First-principles data

La2Pd3GeSi4 in No. 115; r²SCAN; 4s orbital population per Ge atom (occupied states) 1.4; occupied Ge 4s band centre relative to EF -8.87 eV; 4p orbital population per Ge atom (occupied states) 2.6; occupied Ge 4p band centre relative to EF -4.49 eV; 3p orbital population per Si atom (occupied states) 2.7; occupied Si 3p band centre relative to EF -3.50 eV
ZnN4H8Cl2 in No. 12; r2SCAN+rVV10; 3p orbital population per Cl atom (occupied states) 5.7; mean energy of the filled chlorine 3p states measured from the valence band edge -1.31 eV
Ba2ZnNpO6 in No. 225; r2SCAN+U; 5p orbital population per Ba atom (occupied states) 5.9; mean energy of the filled barium 5p states measured from the valence band edge -11.05 eV; 3d orbital population per Zn atom (occupied states) 9.9; mean energy of the filled zinc 3d states measured from the valence band edge -4.65 eV; 6d orbital population per Np atom (occupied states) 1.8; mean energy of the filled neptunium 6d states measured from the valence band edge -3.33 eV
Au13Al2 in P-1; r²SCAN; 5d orbital population per Au atom (occupied states) 9.7; occupied Au 5d band centre relative to EF -4.62 eV; 3p orbital population per Al atom (occupied states) 2.5; occupied Al 3p band centre relative to EF -4.73 eV
LaGaF6 in No. 225; r²SCAN; 5d orbital population per La atom (occupied states) 0.8; mean energy of the filled lanthanum 5d states measured from the valence band edge -1.58 eV; 4f orbital population per La atom (occupied states) 0.2; mean energy of the filled lanthanum 4f states measured from the valence band edge -0.97 eV; 4s orbital population per Ga atom (occupied states) 0.4; mean energy of the filled gallium 4s states measured from the valence band edge -4.48 eV
Hg2TcF6 in P-1; r²SCAN; 5d orbital population per Hg atom (occupied states) 9.9; mean energy of the filled mercury 5d states measured from the valence band edge -5.41 eV; 4d orbital population per Tc atom (occupied states) 4.5; mean energy of the filled technetium 4d states measured from the valence band edge -3.51 eV; 2p orbital population per F atom (occupied states) 5.6; mean energy of the filled fluorine 2p states measured from the valence band edge -4.44 eV
CmRhIr in No. 74; r²SCAN; 5d orbital population per Ir atom (occupied states) 7.9; occupied Ir 5d band centre relative to EF -2.84 eV
CrPd9In2 in No. 123; r²SCAN; 5p orbital population per In atom (occupied states) 1.9; occupied In 5p band centre relative to EF -3.69 eV
Na2Ba2SrAl4F20 in No. 14; r²SCAN; 5p orbital population per Ba atom (occupied states) 5.9; mean energy of the filled barium 5p states measured from the valence band edge -8.11 eV; 3p orbital population per Al atom (occupied states) 0.5; mean energy of the filled aluminum 3p states measured from the valence band edge -3.01 eV; 2p orbital population per F atom (occupied states) 5.7; mean energy of the filled fluorine 2p states measured from the valence band edge -1.51 eV
C6H14N4O6 in No. 14; r2SCAN+rVV10; 2p orbital population per C atom (occupied states) 2.1; mean energy of the filled carbon 2p states measured from the valence band edge -5.37 eV; 1s orbital population per H atom (occupied states) 0.5; mean energy of the filled hydrogen 1s states measured from the valence band edge -6.02 eV; 2p orbital population per O atom (occupied states) 4.6; mean energy of the filled oxygen 2p states measured from the valence band edge -3.67 eV
Hf2Mn4Ga3C3 in No. 15; r²SCAN; 5d orbital population per Hf atom (occupied states) 3.0; 3d orbital population per Mn atom (occupied states) 5.7; occupied Mn 3d band centre relative to EF -2.69 eV; 4s orbital population per Ga atom (occupied states) 1.0; occupied Ga 4s band centre relative to EF -7.42 eV; 4p orbital population per Ga atom (occupied states) 2.4
WMo2Mn5B2 in No. 127; r²SCAN; 2p orbital population per B atom (occupied states) 2.7; occupied B 2p band centre relative to EF -3.96 eV
Rh3TeBr7 in No. 156; r2SCAN+rVV10; 4d orbital population per Rh atom (occupied states) 8.0; mean energy of the filled rhodium 4d states measured from the valence band edge -2.19 eV; 5s orbital population per Te atom (occupied states) 1.8; mean energy of the filled tellurium 5s states measured from the valence band edge -11.18 eV; 5p orbital population per Te atom (occupied states) 3.7; mean energy of the filled tellurium 5p states measured from the valence band edge -2.82 eV
Hf4GaPN2 in No. 187; r²SCAN; 5d orbital population per Hf atom (occupied states) 2.8; occupied Hf 5d band centre relative to EF -3.55 eV; 4s orbital population per Ga atom (occupied states) 1.2; occupied Ga 4s band centre relative to EF -6.60 eV; 4p orbital population per Ga atom (occupied states) 2.2; occupied Ga 4p band centre relative to EF -2.81 eV
CaAgBiTe3 in No. 11; r2SCAN+rVV10; 4d orbital population per Ag atom (occupied states) 9.9; mean energy of the filled silver 4d states measured from the valence band edge -4.22 eV; 6s orbital population per Bi atom (occupied states) 2.0; mean energy of the filled bismuth 6s states measured from the valence band edge -10.90 eV; 6p orbital population per Bi atom (occupied states) 2.5; 5s orbital population per Te atom (occupied states) 1.9
HoNi2Si2 in No. 139; r²SCAN; 5d orbital population per Ho atom (occupied states) 2.3; occupied Ho 5d band centre relative to EF -3.01 eV; 3d orbital population per Ni atom (occupied states) 8.9; occupied Ni 3d band centre relative to EF -2.38 eV; 3p orbital population per Si atom (occupied states) 3.1; occupied Si 3p band centre relative to EF -3.73 eV
K2NaFeH6 in C2/c; r²SCAN; 3p orbital population per K atom (occupied states) 6.0; mean energy of the filled potassium 3p states measured from the valence band edge -13.83 eV; 3d orbital population per Fe atom (occupied states) 6.8; mean energy of the filled iron 3d states measured from the valence band edge -1.45 eV; 1s orbital population per H atom (occupied states) 1.4; mean energy of the filled hydrogen 1s states measured from the valence band edge -3.10 eV
Pb7TeBr12 in No. 148; r2SCAN+rVV10; 6s orbital population per Pb atom (occupied states) 2.0; mean energy of the filled lead 6s states measured from the valence band edge -6.77 eV; 6p orbital population per Pb atom (occupied states) 1.4; 5s orbital population per Te atom (occupied states) 1.8; mean energy of the filled tellurium 5s states measured from the valence band edge -10.02 eV; 5p orbital population per Te atom (occupied states) 4.5
AmCm3V4O16 in C222; r²SCAN; Cm 5f electron count per atom (filled states) 7.1; centre of the filled Cm 5f band with respect to the valence band maximum -1.76 eV; 3d orbital population per V atom (occupied states) 2.9; mean energy of the filled vanadium 3d states measured from the valence band edge -4.95 eV; 2p orbital population per O atom (occupied states) 4.8; mean energy of the filled oxygen 2p states measured from the valence band edge -3.96 eV
U4C2N in No. 166; r²SCAN; 2p orbital population per N atom (occupied states) 3.8; occupied N 2p band centre relative to EF -3.73 eV
Rb2SnO2 in No. 19; r²SCAN; 2p orbital population per O atom (occupied states) 5.2; mean energy of the filled oxygen 2p states measured from the valence band edge -2.21 eV
BaMg11Au in No. 12; r²SCAN; 5p orbital population per Ba atom (occupied states) 6.0; occupied Ba 5p band centre relative to EF -13.65 eV; 5d orbital population per Au atom (occupied states) 9.8; occupied Au 5d band centre relative to EF -4.88 eV
Ba2ZnAl4Ge3 in No. 115; r²SCAN; 5p orbital population per Ba atom (occupied states) 5.9; occupied Ba 5p band centre relative to EF -14.04 eV; 3d orbital population per Zn atom (occupied states) 10; occupied Zn 3d band centre relative to EF -7.57 eV; 3p orbital population per Al atom (occupied states) 2.3; occupied Al 3p band centre relative to EF -3.93 eV
double perovskite BaYMn2O6 in No. 12; r2SCAN+U; 5p orbital population per Ba atom (occupied states) 5.9; occupied Ba 5p band centre relative to EF -11.16 eV; 4d orbital population per Y atom (occupied states) 1.1; occupied Y 4d band centre relative to EF -3.81 eV; 3d orbital population per Mn atom (occupied states) 4.9; occupied Mn 3d band centre relative to EF -4.44 eV